Cu2MgSSe3Si (space group #8), N-on-Se substitution (N_Se), crystallographic site 4b, atomic coordinates (0.12, 0.23, 0.74) by r²SCAN with HSE06 band edges (remark: further charges may be stable) => number of unpaired electrons (q = 0) 1, number of unpaired electrons (q = -1) 0.00